Li2MgGeTe4 in I-4 | DFT (r2SCAN) | volume 31.5 Å³/atom
Ba₃CaBi₂O₉ (barium calcium bismuth oxide) in Immm | DFT (r2SCAN) | mean Bader charge (Ba) 1.61 e | mean Bader charge (Ca) 1.57 e | mean Bader charge (Bi) 2.59 e | mean Bader charge (O) -1.29 e
Zr₅Sn₂C₃ (zirconium tin carbide) in R3̄m | DFT (r2SCAN) | permittivity at 633 nm (ε1) 3.7 | permittivity at 633 nm (ε2) 18
Zr₅AlPb₃ intermetallic in P6₃/mcm | DFT (r2SCAN) | mean Bader basin volume (Zr) 17.8 Å³ | mean Bader basin volume (Al) 20.6 Å³ | mean Bader basin volume (Pb) 30.3 Å³
double perovskite Ba₂NbO₆Tm, vacancy on the O sublattice | r²SCAN with HSE06 band edges (remark: further charges may be stable) | zero phonon line (hole capture at charge +1) 3.37 eV | relaxation energy (hole capture at charge +1) 1.06 eV | mean phonon energy (hole capture at charge +1) 52 meV | lower bound on the Huang Rhys factor (hole capture at charge +1) 20.3 | classical barrier to nonradiative capture (hole capture at charge +1) 1.25 eV | emission peak if radiative (hole capture at charge +1) 2.30 eV
B2 RuZr | DFT (r2SCAN) | plasma energy 4.8 eV | root mean square Fermi speed 0.80 ×10⁶ m/s | coupling weighted logarithmic mean phonon energy 21 meV | coupling weighted root mean square phonon energy 22 meV | lambda times mean square phonon energy 77 meV² | phonon energy below which half of lambda lies 22 meV
RbFeHfS₃ (rubidium iron hafnium sulfide) in P1̄ | DFT (r2SCAN) | cohesive energy with spin-orbit coupling 4.79 eV/atom
Fr₂CdS₂ (francium cadmium sulfide) in Ibam | r²SCAN+rVV10 | distance to the next valence band 0.00 eV
Ti₃Mn₂Cu intermetallic in P4/mmm, (100) surface, top layer Mn₂Cu, then 3 Ti | DFT (r2SCAN) | work function 3.81 eV
ErAgSn in P63mc | hybrid DFT (HSE06) | undoped Seebeck coefficient (a, 300 K) -11 μV/K | undoped Seebeck coefficient (a, 600 K) -20 μV/K | undoped Seebeck coefficient (a, 900 K) -27 μV/K | undoped Seebeck coefficient (c, 300 K) -10 μV/K | undoped Seebeck coefficient (c, 600 K) -19 μV/K | undoped Seebeck coefficient (c, 900 K) -23 μV/K
Tl₂Pa₃Se₈ (thallium protactinium selenide) in C2/m | r²SCAN+rVV10 | energy above hull 72 meV/atom | cohesive energy 4.87 eV/atom | density 6.58 g/cm³ | formation energy with spin-orbit coupling -1.250 eV/atom
C₅H₆AgClN₂O₄ in P1̄ | r²SCAN+rVV10 | elastic constant (C11) 29.1 GPa | elastic constant (C12) 21.3 GPa | elastic constant (C13) 19.6 GPa | elastic constant (C22) 25.5 GPa | elastic constant (C23) 15.9 GPa | elastic constant (C33) 28.3 GPa
Sb₂Te₃ (antimony tritelluride) in R3̄c, [11̄00] axis strained uniaxially by -1% | r²SCANh | calculated smallest direct gap 1.226 eV | energy relative to the unstrained cell -30.03 meV/atom | uniaxial stress, positive in tension 0.453 GPa
beta-trisilicon tetranitride, complex of a substitutional Ge impurity at the Si site and a substitutional B impurity at the Si site | hybrid DFT (HSE06) (remark: some electrons of B_Si–Ge_Si(-3) may be the host's own) | metastable transition level above valence band (-2/-3) 4.40 eV | metastable transition level below conduction band (-2/-3) 1.38 eV
GeSbTe glass (atomic ratio Ge:Sb:Te = 9:29:62) | r²SCAN with HSE06's shift (remark: a learned potential made the glass) | refractive index at 1550 nm 4.887
AgBS₂, (100) slab, film thickness ~13 Å, plane indexed on the ordered lattice | PBEsol+D3(BJ) | electron affinity 4.28 eV
fcc lanthanum(III) hydride | DFT (r2SCAN) (remark: has imaginary modes) | most imaginary phonon frequency -185 cm-1
Bi₆WO₁₂ (bismuth tungsten oxide) in R3̄ | DFT (r2SCAN) | elastic constant (C15) -6.2 GPa
Mg₁₁Mn₂O₁₃ (magnesium manganese oxide) in Immm | r²SCAN+U | bulk modulus 165 GPa
Ag₂HgI₄ (silver tetraiodomercurate(II)) in I4̄ | r²SCAN + spin-orbit coupling | undoped Seebeck coefficient (a, 900 K) -350 μV/K | undoped Seebeck coefficient (c, 900 K) -248 μV/K
LiCaAs in Pnma | DFT (r2SCAN) | density 3.30 g/cm³ | energy above competing phases -81 meV/atom | cohesive energy 3.41 eV/atom
C14H18ClCuN4S2 in P-1 | r²SCAN+rVV10 | nearest neighbours (N–H) 1.02 Å | nearest neighbours (H–C) 1.08 Å | nearest neighbours (N–C) 1.31 Å | nearest neighbours (C–C) 1.38 Å | nearest neighbours (C–S) 1.68 Å | nearest neighbours (N–Cu) 2.02 Å
C11H18N4O5SZn in P-1 | r²SCAN+rVV10 shifted to the HSE06 gap | refractive index at 589 nm (at 42° from b) 1.59 | refractive index at 589 nm (at 38° from c) 1.69 | refractive index at 589 nm (at 10° from a) 1.76
Ca₂Pt₃O₈(0001) on a zinc oxide (101̄0) substrate | r²SCAN+rVV10 with HSE06 band edges | valence offset (film less substrate) 0.176 eV | conduction offset (film less substrate) 0.616 eV
2H-BaNiO3 in P63/mmc, self-trapped electron | DFT (r2SCAN) | trapping energy 0.63 eV | level below conduction band 1.53 eV | distortion energy 0.90 eV | hopping barrier 0.15 eV
Ba₂RhNbO₆ (barium rhodium niobium oxide) in Fm3̄m | DFT (r2SCAN) | field gradient Vzz (Ba) 0.00 ×10²¹ V/m² | field gradient Vzz (Rh) 0.00 ×10²¹ V/m² | field gradient Vzz (Nb) 0.00 ×10²¹ V/m² | field gradient Vzz (O) 8.16 ×10²¹ V/m² | field gradient's asymmetry (O) 0.00 | quadrupole coupling size (O) 5.05 MHz
MnTiTe₂ (manganese titanium telluride) in Pbcn | HSE06+D3 | density 6.46 g/cm³
Ca₄Ag₂AuZn intermetallic in R3̄m | DFT (r2SCAN) | permittivity at 633 nm (ε1) -4.0 | permittivity at 633 nm (ε2) 5.6
LaFeF₆ (lanthanum iron fluoride) in Fm3̄m, -0.8% isotropic strain within the (110) plane | hybrid DFT (HSE06) | lowest optical phonon at the zone centre (negative if imaginary) -34.11 cm⁻¹
Ge₃Ni₅Pt₃Si₅ in Cm, under 9 GPa pressure | r²SCAN+rVV10 | density of states within about 0.4 eV of the Fermi level 0.282 states/eV per atom
BaFPZn in P4/nmm, electrons in the conduction band | r²SCAN + spin-orbit coupling (remark: The undoped crystal's own electrons and holes change the coefficient by 10 μV/K or more up to 10¹⁸ per cm³ at 900 K, and the second set's often at heavier doping and lower temperature too. Those values hang on the gap, and on giving electrons and holes the same relaxation time. r2SCAN usually makes a gap too narrow. HSE06 gives these bands a gap of 1.19 eV) | Seebeck coefficient at 600 K (doping 1e+18 per cm³) -466 μV/K | Seebeck coefficient at 600 K (doping 1e+19 per cm³) -275 μV/K | Seebeck coefficient at 600 K (doping 1e+20 per cm³) -98 μV/K
Cd₂ZnSe₃ (cadmium zinc selenide) in Imm2, substitutional Fe impurity at the Zn site | hybrid DFT (HSE06) | transition level above valence band (+1/0) 0.33 eV | transition level below conduction band (+1/0) 1.38 eV